Computed values

## Cd4HgS4Se in R3m, rhombohedral
DFT (r2SCAN) results
volume of the unit cell (hexagonal axes): 785.3 Å³
number of formula units Z: 3

## TlNbOBr4 in C2
r²SCAN+rVV10 results
volume of the unit cell: 378.4 Å³
number of formula units Z: 2
volume per atom: 27.03 Å³

## InAl3BSb5 in R3m, rhombohedral
DFT (PBEsol) results
volume of the unit cell (hexagonal axes, 30 atoms): 838.2 Å³
volume per atom: 27.94 Å³

## polonium dibromide (PoBr2) in P21/c, monoclinic
r²SCAN+rVV10 results
volume of the unit cell: 203.8 Å³
number of formula units Z: 2
volume per atom: 33.97 Å³

## silica (SiO2) in C2/m, monoclinic
MACE-MPA-0+D3(BJ) (machine-learned potential) results
volume of the unit cell: 149.7 Å³
number of formula units Z: 6

## Hf6Nb2Ni2Al9 in P-6m2
DFT (r2SCAN) results
volume of the unit cell (Z = 1): 317.7 Å³

## AuZn2Ge in P63/mmc, hexagonal
DFT (r2SCAN) results
volume of the unit cell (8 atoms): 139.3 Å³
volume per atom: 17.41 Å³

## Ba6Te5Se in C2/m, monoclinic
r²SCAN+rVV10 results
volume of the unit cell (24 atoms): 1007 Å³

## BaHg2Bi2 in R-3m, rhombohedral
r²SCAN+rVV10 results
volume of the unit cell (hexagonal axes): 471.1 Å³
number of formula units Z: 3

## Bi2TeO6 in Ccce, orthorhombic
DFT (PBEsol) results
volume of the unit cell: 513.6 Å³
number of atoms in the cell: 36
volume per atom: 14.27 Å³

## CdSnAsSb in Cc
DFT (PBEsol) results
volume of the unit cell: 496.0 Å³
number of formula units Z: 4

## LiBaLaHf3O9 in P3m1, trigonal
DFT (PBE) results
volume of the unit cell: 216.2 Å³
number of formula units Z: 1

## ScZr2Br2Cl5 in C2
r²SCAN+rVV10 results
volume of the unit cell: 1018 Å³
number of atoms in the cell: 40

## IrPdIn2 in Fm-3m, cubic
DFT (r2SCAN) results
volume of the unit cell: 274.1 Å³
number of formula units Z: 4

## Lu(IO3)(OH)2 in P1, triclinic
r²SCAN+rVV10 results
volume of the unit cell (Z = 1): 105.5 Å³

## ScNi2Al2 in P4/nmm, tetragonal
DFT (PBEsol) results
volume of the unit cell: 148.4 Å³
number of formula units Z: 2

## D022 NbPd3
hybrid DFT (HSE06) results
volume of the unit cell: 121.0 Å³
number of atoms in the cell: 8

## ScCoSiC in Pmc21, orthorhombic
DFT (PBEsol) results
volume of the unit cell: 317.9 Å³
number of atoms in the cell: 24

## IrPSeS3 in C2/m, monoclinic
r²SCAN+rVV10 results
volume of the unit cell: 499.0 Å³
number of atoms in the cell: 24

## HfZrO4 in I41/a
SevenNet-0+D3(BJ) (machine-learned potential) results
volume of the unit cell (24 atoms): 270.2 Å³

## Hf2NbSe6 in R-3, rhombohedral
HSE06+D3(BJ) results
volume of the unit cell (hexagonal axes, Z = 3): 599.4 Å³

## SnGe4S5 in Immm, orthorhombic
DFT (r2SCAN) results
volume of the unit cell: 412.8 Å³
number of atoms in the cell: 20

## CoCuSn2 in P-3m1, trigonal
PET-OMat-S (machine-learned potential) results
volume of the unit cell (Z = 1): 72.39 Å³

## antiperovskite Ti3InC in Pm-3m
MACE-MPA-0 (machine-learned potential) results
volume of the unit cell (5 atoms): 75.56 Å³

## Tb6Gd2Ir5C12 in C2/m, monoclinic
PBE+U results
volume of the unit cell (50 atoms): 765.0 Å³

## Hg2Ga2S3Te in Pm, monoclinic
DFT-LDA results
volume of the unit cell: 182.9 Å³
number of atoms in the cell: 8

## CsVSe2O8 in P321
PBE+U results
volume of the unit cell: 227.0 Å³
number of formula units Z: 1

## Cs3Na2Al3TiF18 in Cm
DFT (r2SCAN) results
volume of the unit cell: 950.9 Å³
number of atoms in the cell: 54

## AuGaCl4 in I4/mcm, tetragonal
rev-vdW-DF2 results
volume of the unit cell (24 atoms): 628.3 Å³

## MoCoRh5In in Pmmm, orthorhombic
PET-OMat-S (machine-learned potential) results
volume of the unit cell: 116.0 Å³
number of formula units Z: 1

## LaRh2Zn5 in Immm, orthorhombic
r²SCAN+D3(BJ) results
volume of the unit cell (Z = 2): 272.0 Å³
volume per atom: 17.00 Å³

## BaMgGe in P-6m2, hexagonal
DFT (r2SCAN) results
volume of the unit cell: 93.66 Å³
number of formula units Z: 1